First-principles data

compound; space group; case; functional; remark; result; measured
orthorhombic SrTcO₃; No. 62; -; r2SCAN; -; "site magnetic moment (max.) 1.49 μ_B; net magnetization 0.00 T; energy of the lowest non-ferromagnetic order relative to the ferromagnetic state -349 meV per magnetic atom"; ordered moment 2.13 μB (orthorhombic perovskite, for Tc, 4 K)
hexagonal Ba₂Sr₃InAl₅; No. 187; -; r2SCAN; -; "Vzz at the Ba nucleus -3.36 ×10²¹ V/m²; (Vxx − Vyy)/Vzz at the Ba site 0.00; absolute value of the nuclear quadrupole coupling constant of barium 19.2 MHz; highest nuclear quadrupole resonance frequency of barium 9.58 MHz; Vzz at the In nucleus 4.67 ×10²¹ V/m²; (Vxx − Vyy)/Vzz at the In site 0.00"; -
hexagonal TiAs; No. 194; -; r2SCAN; -; "sum of the elastic compliance constants s11 and s12 at 0 K 5.15 1/TPa; elastic compliance S13 at 0 K -2.20 1/TPa; elastic compliance S33 at 0 K 6.61 1/TPa"; -
Zr3RhPt2ZnAl2; Amm2; -; r2SCAN; -; "CIELAB lightness 80; a* value -2; CIELAB b* 7; C* 7"; -
rhombohedral La₂Rh₃Au; No. 166; -; PBEsol; -; "stiffness matrix element C33 230.6 GPa; stiffness matrix element C44 40.77 GPa; directionally averaged bare plasma frequency 3.650 eV; in-plane Drude plasma frequency 3.671 eV; c-axis unscreened plasma energy 3.607 eV; (ρλ)_avg over directions 14.93 10⁻¹⁶ Ω m²"; -
ZnSn(Sb₁₋ₓPₓ)₂ (x = 0.375); No. 122; random alloy; r2SCAN+rVV10; -; "mixing enthalpy 41.1 meV per atom; regular-solution interaction parameter 0.350 eV per shared site; theoretical density 5.42 g/cm3; relative excess volume V^E/V_Vegard -0.1 %"; -
orthorhombic Fr₃AuCl₂; No. 71; -; HSE06; -; calculated bandgap energy 3.41 eV; -
YAg on AlGaN2(10-10); -; -; r2SCAN with HSE06 band edges; this method failed its lab check; "electron Schottky barrier 2.09 eV; hole Schottky barrier 2.10 eV"; -